compound & symmetry & functional & remark & result \\
\hline
SrBi2OsO8 & Cmmm & r²SCAN shifted to the HSE06 gap with spin–orbit coupling & - & calculated E$_{onset}$ − E$_{g}$ 0.23 eV; direct-transition absorption onset at α = 10 × 10⁴ cm⁻¹ 0.77 eV; theoretical maximum power conversion efficiency of a 0.5 μm thick solar cell from direct absorption 12.7 % \\
Sn$_{2}$TaNbTe$_{4}$ (tin tantalum niobium telluride) & P-6m2 & r²SCAN+rVV10 & - & bare Drude plasma energy 3.43 eV; unscreened plasma energy (minimum over polarisation directions) 1.65 eV; lowest plasmon energy 17.51 eV; opaque-surface solar absorptance α$_{sol}$ 53 %; daylight transmission at 10 nm thickness 33 %; hyperbolic spectral bandwidth Δ(ħω) 0.05 eV \\
Sc$_{5}$Ir intermetallic & C2/m & DFT-r2SCAN & - & antiferromagnetic-to-paramagnetic transition temperature 125 K; mean-field estimate of the ordering temperature 190 K; paramagnetic Curie temperature θ$_{p}$ 43 K; magnon band width 356 meV \\
Bi$_{3}$ScS$_{6}$ (bismuth scandium sulfide) & R-3 & r²SCAN+rVV10 and r²SCAN & - & frequency of the most intense Raman mode 58 cm^-1; percentage share of the strongest Raman line in the spectrum's area 31; scattering efficiency of the strongest Raman line 7400 ×10⁻⁹ per cm per sr; total Raman scattering efficiency 24000 ×10⁻⁹ per cm per sr; mean optical dielectric constant 9.50 \\
Sc$_{4}$Ru$_{5}$Ga intermetallic & P4/mmm & DFT-r2SCAN & - & ratio of absorption cross-section to particle volume for a small sphere suspended in water at wavelengths of 400 to 700 nm 16 μm²/μm³; ratio of absorption cross-section to particle volume for a small sphere suspended in water at wavelengths of 700 to 1350 nm 8.4 μm²/μm³ \\
Y$_{2}$Ge$_{2}$O$_{7}$ & C2/m & DFT-r2SCAN & - & O 2p electron count per atom (filled states) 5.0; centre of gravity of the occupied O 2p states with respect to the top of the valence band -1.77 eV \\
Ba$_{2}$LaInTe$_{4}$ (barium lanthanum indium telluride) & P2/m & r²SCAN+rVV10 & - & single-crystal elastic constant C46 12.4 GPa \\
La$_{2}$Ni$_{3}$Al$_{5}$ intermetallic & Ibam & DFT-r2SCAN & - & μ_0M_s 0.010 T; spin polarization P at the Fermi energy -2 % \\
SmTbS$_{3}$ (samarium terbium sulfide) & Pnma & DFT-r2SCAN & - & Tb–S nearest-neighbor distance 2.74 Å; Sm–S nearest-neighbor distance 2.79 Å \\
90.7ZrO$_{2}$–9.3Sc$_{2}$O$_{3}$ glass (mol%) & - & DFT-r2SCAN & a learned potential made the glass & static dielectric constant ε$_{0}$ 22.8 \\
Mn2Al3Si2 & Cm & DFT-r2SCAN & - & largest local spin moment inside an integration sphere 0.92 Bohr magnetons \\
Cs$_{6}$H$_{2}$Br$_{3}$Cl & C2/m & r²SCAN+rVV10 & - & energy offset between the first and second valence bands 0.00 eV \\